Computed values

Crystal & Functional & Remark & Result \\
\hline
cubic NbN (100)/Bi$_2$OS$_2$ (001) & r²SCAN+rVV10 with HSE06 band edges & this method failed a lab check: a barrier's change between two metals on one substrate & φ$_{Bp}$ 1.32 eV \\
GaN/a-Si$_{0.9}$Ge$_{0.1}$O$_2$ interface & r²SCAN with hybrid band edges & a learned potential made the glass & hole barrier height 3.04 eV \\
a-Al$_2$O$_3$ covered by crystalline V$_3$ZrC$_4$ & r²SCAN with HSE06 band edges & a learned potential made the glass; doubtful & φ$_{Bp}$ 4.029 eV \\
GaN/a-La$_{0.8}$Sr$_{0.2}$O$_{1.4}$ interface & r²SCAN with hybrid band edges & a learned potential made the glass & hole barrier height 0.085 eV \\
crystalline Ti3MoC4 on amorphous HfO2 with 2 O/nm² between them & r²SCAN with HSE06 band edges & a learned potential made the glass; doubtful & φ$_{Bp}$ 2.715 eV \\
TiGe$_2$ (001)/PdSe$_2$ (001) & r²SCAN+rVV10 with HSE06 band edges & this method failed a lab check: a barrier's change between two metals on one substrate & φ$_{Bp}$ 0.29 eV \\
4H-SiC/a-Ti$_{0.6}$Be$_{0.4}$O$_{1.16}$N$_{0.29}$ interface & r²SCAN with hybrid band edges & a learned potential made the glass & hole barrier height 1.401 eV \\
GaN/a-Be$_{0.9}$Ga$_{0.1}$O$_{1.05}$ interface & r²SCAN with hybrid band edges & a learned potential made the glass & hole barrier height 1.811 eV \\